Calculated properties

Within DFT (PBE), antifluorite rubidium telluride (space group No. 225) is found to have a unit cell volume of 640.5 Å³ and a number of formula units Z of 4.
Within DFT (PBEsol), Co$_2$SiGe (space group No. 8) is found to have a unit cell volume of 194.3 Å³, a number of formula units Z of 4 and a volume per atom of 12.14 Å³.
Within DFT-LDA, Ag$_2$H (space group No. 164) is found to have a cell volume of 34.68 Å³ and a number of atoms in the cell of 3.
Within DFT (r2SCAN), PdNi5 (space group Cmmm) is found to have a cell volume (12 atoms) of 136.1 Å³.
CaGeF$_6$ (space group No. 225) was studied in r2SCAN0, where its conventional cell volume equals 520.0 Å³ and its number of formula units Z equals 4.
WTiO$_5$ (space group No. 107) was studied in CHGNet 0.3.0 (machine-learned potential), where its unit cell volume equals 248.2 Å³, its number of formula units Z equals 2 and its volume per atom equals 17.73 Å³.
Within DFT-LDA, ZnPd$_3$ (space group No. 166) is found to have a unit cell volume (hexagonal axes) of 166.5 Å³ and a number of formula units Z of 3.
IrNiCo$_2$Zr$_2$ (space group No. 12) was studied in hybrid DFT (HSE06), where its volume of the unit cell equals 170.9 Å³ and its number of atoms in the cell equals 12.
Ta2GeSeTe (space group P3m1) was studied in r2SCAN+D3(BJ), where its unit cell volume (5 atoms) equals 111.0 Å³.
Zr$_3$Y (space group No. 194) was studied in optPBE-vdW, where its unit cell volume (Z = 2) equals 201.9 Å³ and its volume per atom equals 25.23 Å³.
SiGeN2O (space group P21) was studied in DFT (PBE), where its unit-cell volume (10 atoms) equals 132.0 Å³.
Within r2SCAN+U, Li6Mn5O12 (space group C2/m) is found to have a unit cell volume of 438.8 Å³ and a number of atoms in the cell of 46.